DFT results

r²SCAN gives Hf3TiN4 [R-3m] a volume of the unit cell (hexagonal axes) of 266.4 Å³, a number of formula units Z of 3 and a volume per atom of 11.10 Å³.

r2SCAN+U gives Cs4Rb3Fe2F11 [I4mm] a unit-cell volume of 826.4 Å³, a number of atoms in the cell of 40 and a volume per atom of 20.66 Å³.

GGA-PBEsol predicts that TaMo3 [Fm-3m] has a volume of the unit cell (Z = 4) of 252.9 Å³.

r²SCAN gives CaAg2SnGe [Cmcm] a volume of the conventional unit cell of 450.3 Å³ and a number of formula units Z of 4.

r²SCAN predicts that Cs2CoVF6 [Pmma] has a volume of the unit cell (Z = 2) of 361.4 Å³.

r²SCAN gives Ga4SnSb2Te [I-42m] a conventional cell volume of 469.9 Å³, a number of atoms in the cell of 16 and a volume per atom of 29.37 Å³.

PET-OMat-S (machine-learned potential) predicts that Y9Sc2InN12 [C2/m] has a volume of the unit cell of 674.4 Å³ and a number of atoms in the cell of 48.

MACE-MPA-0 (machine-learned potential) predicts that Fe2Pt2Co3 [I4/mmm] has a volume of the unit cell of 179.7 Å³ and a number of atoms in the cell of 14.

PET-OMat-S (machine-learned potential) predicts that Sr2ZnBi2 [Cmc21] has a volume of the unit cell of 697.3 Å³, a number of formula units Z of 4 and a volume per atom of 34.87 Å³.

GGA-PBEsol predicts that Pb4SSeTe2 [C2/m] has a volume of the conventional unit cell of 481.0 Å³ and a number of formula units Z of 2.

GGA-PBE gives Ta3Cr2AlB5 [P63/mmc] a cell volume (22 atoms) of 259.8 Å³ and a volume per atom of 11.81 Å³.

PBE+SOC gives rock-salt NaCl [Fm-3m] a unit cell volume of 186.1 Å³ and a number of formula units Z of 4.

r²SCAN gives Sr2ZnAsN [P21/m] a unit cell volume of 226.2 Å³ and a number of formula units Z of 2.

r²SCAN predicts that Li4Ni3GaGe2 [R3m] has a conventional cell volume (hexagonal axes, 30 atoms) of 371.1 Å³ and a volume per atom of 12.37 Å³.

r2SCAN+rVV10 predicts that In4O5(NO3)2 [C2/c] has a cell volume (68 atoms) of 926.8 Å³ and a volume per atom of 13.63 Å³.

r²SCAN predicts that Sr2Rh4Sn3Ge [P-4m2] has a volume of the unit cell of 214.2 Å³ and a number of atoms in the cell of 10.

r2SCAN+SOC predicts that TiNb5W2Al4 [I4mm] has a cell volume of 399.2 Å³, a number of atoms in the cell of 24 and a volume per atom of 16.63 Å³.

r²SCAN gives OsGe2 [C2/m] a cell volume V of 188.4 Å³ and a number of atoms in the cell of 12.

r²SCAN gives LaAuAl [Cmc21] a volume of the unit cell (24 atoms) of 573.1 Å³.

HSE06 predicts that CoCuPd8 [Cmmm] has a unit-cell volume of 289.9 Å³ and a number of atoms in the cell of 20.

r²SCAN predicts that ThAgAsO [R-3m] has a unit cell volume (hexagonal axes, 24 atoms) of 472.6 Å³.

SevenNet-0 (machine-learned potential) gives rhombohedral LaGaO3 a volume of the conventional unit cell (hexagonal axes, Z = 6) of 364.7 Å³ and a volume per atom of 12.16 Å³.

GGA-PBEsol predicts that Sc4HfTiIn6 [I4/mmm] has a volume of the unit cell of 500.1 Å³ and a number of formula units Z of 2.

r2SCAN+D4 gives orthorhombic CaH2 a cell volume of 140.0 Å³ and a number of atoms in the cell of 12.